Calculated properties

With r²SCAN shifted to the HSE06 gap, we obtain for NbVIr2Ge2 (space group Pm, No. 6) a n(0) of 4.31, a high-frequency dielectric constant of 18.6, an index of refraction at 589 nm of 6.37, a Δn(λ → ∞) of 0.020, a Δn at 589 nm of 0.222 and a direct absorption edge (α = 1 μm⁻¹) of 1.86 eV.
Calculations on Tl2CaThSe4 (space group P2/m, No. 10) with r²SCAN+rVV10 shifted to the HSE06 gap yield a n(0) of 2.67, a high-frequency dielectric constant of 7.12, an index of refraction at 589 nm of 2.92, a Δn(λ → ∞) of 0.128, a Δn at 589 nm of 0.174 and a direct absorption edge (α = 1 μm⁻¹) of 2.86 eV.
Calculations on BiCu2AlS4 (space group I-42m, No. 121) with r²SCAN shifted to the HSE06 gap + SOC yield a n(0) of 2.99, a high-frequency dielectric constant of 8.92, an index of refraction at 589 nm of 2.83, a Δn(λ → ∞) of 0.298, a Δn at 589 nm of 0.341 and a direct absorption edge (α = 1 μm⁻¹) of 1.32 eV.
Calculations on AlAsO4 (aluminum orthoarsenate) (space group I-4, No. 82) with r²SCAN shifted to the HSE06 gap yield a n(0) of 1.51, a high-frequency dielectric constant of 2.29, an index of refraction at 589 nm of 1.53, a Δn(λ → ∞) of 0.013, a Δn at 589 nm of 0.013 and an Abbe number of 64. In experiments on AlAsO4 (trigonal, P3121), the refractive index is 1.596 (at 589.6 nm).
Calculations on CuClF (space group Pmmn) with r²SCAN+rVV10 shifted to the HSE06 gap yield a n(0) of 1.83, a high-frequency dielectric constant of 3.35, an index of refraction at 589 nm of 1.91, a Δn(λ → ∞) of 0.459, a Δn at 589 nm of 0.566 and an Abbe number of 12.
Calculations on Fr2NaInCl6 (space group Fm-3m, No. 225) with r²SCAN+rVV10 shifted to the HSE06 gap yield a n(0) of 1.74, a high-frequency dielectric constant of 3.01, an index of refraction at 589 nm of 1.76, an Abbe number of 42, a direct absorption edge (α = 1 μm⁻¹) of 4.78 eV and a calculated E_onset − Eg of 0.25 eV.
With r²SCAN+U shifted to the HSE06 gap, we obtain for AlVAsO6 (space group P42nm, No. 102) a n(0) of 2.15, a high-frequency dielectric constant of 4.61, an index of refraction at 589 nm of 2.22, a Δn(λ → ∞) of 0.132, a Δn at 589 nm of 0.146 and an Abbe number of 21.
Calculations on C5H5Br2N (space group Pca21) with r²SCAN+rVV10 shifted to the HSE06 gap yield a n(0) of 1.85, a high-frequency dielectric constant of 3.41, an index of refraction at 589 nm of 1.91, a Δn(λ → ∞) of 0.292, a Δn at 589 nm of 0.343 and an Abbe number of 19.
With r²SCAN+rVV10 shifted to the HSE06 gap, we obtain for PdSnSe4 (space group C2/m, No. 12) a n(0) of 4.31, a high-frequency dielectric constant of 18.6, an index of refraction at 589 nm of 4.00, a Δn(λ → ∞) of 0.307, a Δn at 589 nm of 0.758 and a direct absorption edge (α = 1 μm⁻¹) of 0.93 eV.
Calculations on iron(III) phosphate-II with r²SCAN+U shifted to the HSE06 gap yield a n(0) of 1.91, a high-frequency dielectric constant of 3.63, an index of refraction at 589 nm of 1.98, a Δn(λ → ∞) of 0.155, a Δn at 589 nm of 0.194 and an Abbe number of 16. Experimentally, FePO4 (heterosite, Pnma) has a refractive index of 1.89 (at 589 nm, middle principal value, natural mineral, may contain Mn).
With r²SCAN+rVV10 shifted to the HSE06 gap, we obtain for RbNa2LaCl6 (space group R3, No. 146) a n(0) of 1.61, a high-frequency dielectric constant of 2.58, an index of refraction at 589 nm of 1.62, a Δn(λ → ∞) of 0.006, a Δn at 589 nm of 0.006 and an Abbe number of 50.
With r²SCAN shifted to the HSE06 gap, we obtain for RbTlAgF3 (space group P21/m, No. 11) a n(0) of 2.01, a high-frequency dielectric constant of 4.02, an index of refraction at 589 nm of 2.16, a Δn(λ → ∞) of 0.325, a Δn at 589 nm of 0.511 and a direct absorption edge (α = 1 μm⁻¹) of 3.02 eV.